Compound; Space group; Functional; Remark; Hole effective mass m_h* harmonically averaged over directions [m_e]
CsKS; P42/mmc, no. 131; r2SCAN meta-GGA; -; 2.034
Tl2ThSnS4; P2/m; r2SCAN+SOC; doubtful; 0.316